DFT results

r2SCAN meta-GGA run on Ba2Sn in Pnma finished: percent change in lattice parameter a per 1% change in volume = 0.55, Δb/b (%) per 1% ΔV/V = 0.23, per cent change in c-axis length for a unit-cell volume change of 1 per cent = 0.22
r2SCAN meta-GGA run on CuGeON in Pmc21 finished: percent change in lattice parameter a per 1% change in volume = 0.22, Δb/b (%) per 1% ΔV/V = 0.16, per cent change in c-axis length for a unit-cell volume change of 1 per cent = 0.62
r2SCAN meta-GGA run on Mg4Sb2O9 in P-3c1 finished: percent change in lattice parameter a per 1% change in volume = 0.32, per cent change in c-axis length for a unit-cell volume change of 1 per cent = 0.37
r2SCAN meta-GGA run on YAl in Cmcm finished: percent change in lattice parameter a per 1% change in volume = 0.51, Δb/b (%) per 1% ΔV/V = 0.24, per cent change in c-axis length for a unit-cell volume change of 1 per cent = 0.25
r2SCAN meta-GGA run on Bi6VO12 in R-3 finished: percent change in lattice parameter a per 1% change in volume = 0.37, per cent change in c-axis length for a unit-cell volume change of 1 per cent = 0.26
r2SCAN+rVV10 run on Ca5As3 in P63/mcm finished: percent change in lattice parameter a per 1% change in volume = 0.21, per cent change in c-axis length for a unit-cell volume change of 1 per cent = 0.58
r2SCAN meta-GGA run on La7Ni3 in P63mc finished: percent change in lattice parameter a per 1% change in volume = 0.31, per cent change in c-axis length for a unit-cell volume change of 1 per cent = 0.39
r2SCAN meta-GGA run on Ti3GaC2 MAX phase finished: percent change in lattice parameter a per 1% change in volume = 0.30, per cent change in c-axis length for a unit-cell volume change of 1 per cent = 0.39
r2SCAN meta-GGA run on AgBF4 in Pnma finished: percent change in lattice parameter a per 1% change in volume = 0.24, Δb/b (%) per 1% ΔV/V = 0.42, per cent change in c-axis length for a unit-cell volume change of 1 per cent = 0.34
r2SCAN meta-GGA run on wurtzite-derived Zn3MoN4 finished: percent change in lattice parameter a per 1% change in volume = 0.34, Δb/b (%) per 1% ΔV/V = 0.34, per cent change in c-axis length for a unit-cell volume change of 1 per cent = 0.32
r2SCAN+rVV10 run on BaTe3 in P-421m finished: percent change in lattice parameter a per 1% change in volume = 0.30, per cent change in c-axis length for a unit-cell volume change of 1 per cent = 0.40
r2SCAN+U run on Fe3O4 in Cmcm finished: percent change in lattice parameter a per 1% change in volume = 0.28, Δb/b (%) per 1% ΔV/V = 0.31, per cent change in c-axis length for a unit-cell volume change of 1 per cent = 0.41